Within BLYP, AgAuCdSiS4 (space group I-4) is found to have a cell volume V (16 atoms) of 392.6 Å³.
Within GGA-PBEsol, Ag6 O7 Si2 (space group #12) is found to have a cell volume V (Z = 6) of 1251 Å³ and a volume per atom of 13.90 Å³.
Pt2Zn (space group P63/mmc) was studied in GGA-PBEsol, where its cell volume V equals 87.12 Å³, its number of atoms in the cell equals 6 and its volume per atom equals 14.52 Å³.
Ca1 Ni5 Zn7 (space group #44) was studied in r2SCAN meta-GGA, where its cell volume V (26 atoms) equals 351.0 Å³.
Within PBE+U, Ca2 Cr1 In1 O5 (space group #46) is found to have a cell volume V of 520.2 Å³, a number of atoms in the cell of 36 and a volume per atom of 14.45 Å³.
Within r2SCAN+rVV10, S5 Sb1 Sc2 (space group #12) is found to have a cell volume V of 739.8 Å³ and a number of formula units Z of 4.
FeCoPd (space group P3m1) was studied in GGA-PBEsol, where its cell volume V (Z = 1) equals 37.12 Å³.
Within DFT-LDA, Na2PbPBr (space group Cmmm) is found to have a cell volume V of 269.1 Å³ and a number of formula units Z of 2.
Na3Cr2US6 (space group C2/m) was studied in r2SCAN meta-GGA, where its cell volume V equals 476.4 Å³ and its number of atoms in the cell equals 24.
In2 Mg1 (space group #12) was studied in PET-MAD-S 1.6 (machine-learned potential), where its cell volume V (12 atoms) equals 282.6 Å³.
Within r2SCAN meta-GGA, Ga4 Mn2 Rh8 Sn1 Zr3 (space group #156) is found to have a cell volume V (18 atoms) of 277.4 Å³.
Cd1 Fe3 S4 (space group #215) was studied in r2SCAN meta-GGA, where its cell volume V equals 165.6 Å³, its number of formula units Z equals 1 and its volume per atom equals 20.70 Å³.
L12 Cu₃Al was studied in SevenNet-0 (machine-learned potential), where its cell volume V (Z = 1) equals 49.85 Å³.
Within GGA-PBEsol, Cd1 Ge1 Li2 S3 Se1 (space group #8) is found to have a cell volume V of 344.0 Å³ and a number of formula units Z of 2.
Within MACE-MPA-0 (machine-learned potential), Au2CdGeS3Te (space group Cm) is found to have a cell volume V (16 atoms) of 429.4 Å³ and a volume per atom of 26.84 Å³.
Within WC, Cd1 Na2 Se4 Si1 (space group #121) is found to have a cell volume V (Z = 2) of 443.8 Å³.
Al2 Cd1 Cl8 Zn1 (space group #1) was studied in r2SCAN+D3(BJ)-ATM, where its cell volume V equals 317.2 Å³, its number of formula units Z equals 1 and its volume per atom equals 26.44 Å³.
Na1 O12 Pb5 Sc1 (space group #11) was studied in r2SCAN+rVV10, where its cell volume V equals 548.7 Å³ and its number of atoms in the cell equals 38.
ordered Ga₀.₅In₀.₅N (space group #129) was studied in GGA-PBE, where its cell volume V equals 92.29 Å³ and its number of atoms in the cell equals 8.
ZrTe4 (space group I41/a) was studied in r2SCAN meta-GGA, where its cell volume V (Z = 4) equals 653.0 Å³.
CrVO4-type VPO₄ was studied in r2SCAN meta-GGA, where its cell volume V equals 256.8 Å³ and its number of formula units Z equals 4.
Within r2SCAN meta-GGA, Be1 Ca2 Pd1 Pt2 (space group #96) is found to have a cell volume V (24 atoms) of 415.9 Å³.
Cl1 I7 Li8 (space group #225) was studied in GGA-PBEsol, where its cell volume V equals 1588 Å³ and its number of formula units Z equals 4.
F5 Mn1 Sc1 (space group #15) was studied in HISS, where its cell volume V equals 400.7 Å³ and its number of atoms in the cell equals 28.
N4 Y1 Zr3 (space group #65) was studied in MACE-MPA-0 (machine-learned potential), where its cell volume V equals 203.9 Å³ and its number of atoms in the cell equals 16.
Na2HgSiSe4 (space group I-42m) was studied in r2SCAN+rVV10, where its cell volume V equals 376.8 Å³ and its number of formula units Z equals 2.
Cd2AsI (space group R3m) was studied in SevenNet-l3i5+D3(BJ) (machine-learned potential), where its cell volume V (hexagonal axes) equals 390.8 Å³, its number of formula units Z equals 3 and its volume per atom equals 32.57 Å³.
Within DFT-LDA, O2 Pb1 Pd1 (space group #74) is found to have a cell volume V (Z = 4) of 232.0 Å³.
Within WC, Sr4BaZn (space group P4/mmm) is found to have a cell volume V of 245.7 Å³ and a number of formula units Z of 1.
Within GGA-PBE, RbFeTe2 (space group C2/c) is found to have a cell volume V of 580.4 Å³ and a number of formula units Z of 4.
Al2 As2 Ga2 P1 Sb1 (space group #39) was studied in GGA-PBEsol, where its cell volume V equals 753.2 Å³ and its number of formula units Z equals 4.
Ca1 Pt1 Y1 (space group #62) was studied in r2SCAN meta-GGA, where its cell volume V (Z = 4) equals 312.7 Å³.